Calculated properties

Q: What does HSE give for trigonal SrInVF6 (P312) (using the CaInVF6 cell parameters)?
A: The largest on-site spin moment is 1.863 μ_B.

Q: What does GGA-PBEsol give for CrPt6Cu (Fm-3m)?
A: The largest on-site spin moment is 2.384 μ_B, the Poisson's ratio (Hill) is 0.316, the polycrystalline P-wave velocity is 4.665 km s⁻¹, the v_t (polycrystal) is 2.421 km s⁻¹ and the elastic-constant Debye temperature T_D is 332.9 K.

Task: estimate the HSE result for rhombohedral ErTlS2 (R-3m).
Answer: largest on-site spin moment 2.998 μ_B

Task: estimate the HSE result for monoclinic MnPt2Se6 (C2/m) (alternating spin-up and spin-down (010) planes).
Answer: largest on-site spin moment 3.712 μ_B